Task: estimate the HSE06 result for Tl₂PbUSe₄ (thallium lead uranium selenide) [P2/m].
Answer: calculated Eg (direct) 1.51 eV